DFT results

Compound	Symmetry	System	Method	Remark	Result
LaTh<sub>3</sub>N<sub>4</sub>	#65	-	r²SCAN	-	mean atoms-in-molecules (AIM) charge on La 1.51 e; mean atoms-in-molecules (AIM) charge on Th 2.04 e; mean atoms-in-molecules (AIM) charge on N -1.91 e
Ge<sub>4</sub>Sb<sub>2</sub>S<sub>7</sub>	#166	-	r2SCAN+rVV10	-	calculated energy gap 0.4 eV
wolframite-type ScTaO<sub>4</sub>	-	Sc vacancy diffusion, ion charge: 3, path: the easiest	r2SCAN on a learned potential's paths	-	activation barrier for hopping 2.42 eV
YAu3O3	R-3c	-	r²SCAN	-	calculated energy gap 1.6 eV
Ti<sub>9</sub>InGa<sub>2</sub>	#123	-	r²SCAN	-	mean atoms-in-molecules (AIM) charge on Ti 0.56 e; mean atoms-in-molecules (AIM) charge on In -1.63 e; mean atoms-in-molecules (AIM) charge on Ga -1.69 e
TaFe<sub>2</sub>Ir	#123	-	r²SCAN	-	(V<sub>xx</sub> − V<sub>yy</sub>)/V<sub>zz</sub> at the Ta site 0.00; V<sub>zz</sub>(Fe) 5.22 ×10²¹ V/m²
Zn<sub>4</sub>P<sub>6</sub>N<sub>12</sub>S	#217	N vacancy (V<sub>N</sub>)	HSE	further charges may be stable	(3+/+) level relative to the valence band maximum 0.30 eV; (3+/+) level's depth below the conduction band minimum 5.52 eV; (+/-) level relative to the valence band maximum 3.03 eV; (+/-) level's depth below the conduction band minimum 2.80 eV; (-/2-) level relative to the valence band maximum 5.53 eV; (-/2-) level's depth below the conduction band minimum 0.30 eV
CoAlGe (102) surface	#62	no spin	r²SCAN	-	specific surface energy 1.5 J m⁻²
C<sub>24</sub>H<sub>32</sub>N<sub>10</sub>NiO<sub>10</sub>	#2	-	r2SCAN+rVV10	-	hole effective mass m<sub>h</sub>* at 5° to the [1−10] axis 8.5 m0; hole effective mass m<sub>h</sub>* at 8° to the [110] axis 15 m0
a-Ta<sub>80</sub>P<sub>20</sub>	-	-	r²SCAN	a learned potential made the glass	c<sub>v</sub> (harmonic, 500 K) 0.161 J/(g K); c<sub>v</sub> (harmonic, 600 K) 0.162 J/(g K)
Ti<sub>2</sub>Pt<sub>2</sub>In	#136	-	r²SCAN	-	volume-normalised absorption cross-section of a small spherical particle in water over 400–700 nm 13 μm²/μm³; volume-normalised absorption cross-section of a small spherical particle in water over 700–1350 nm 3.7 μm²/μm³
double perovskite Sr<sub>2</sub>InNbO<sub>6</sub>	#14	Sr-on-In antisite (Sr<sub>In</sub>)	r2SCAN with HSE06 band edges	further charges may be stable	(0/-) level relative to the valence band maximum 1.06 eV; (0/-) level's depth below the conduction band minimum 4.21 eV
WMoTe<sub>2</sub>S<sub>2</sub>	#31	-	r2SCAN+rVV10	-	density ρ 7.35 g cm⁻³; cohesive energy 4.79 eV atom⁻¹; N(E<sub>F</sub>) 0.379 per eV per atom
TaTiCN	#160	-	GGA-PBEsol	-	V/N 10 Å3/atom
BiZnF<sub>6</sub>	#163	-	r²SCAN	-	formation energy from the elements -2.3 eV atom⁻¹
UHf<sub>2</sub>O<sub>6</sub>	#12	-	OFR2	-	net spin moment 0.2 Bohr magnetons per atom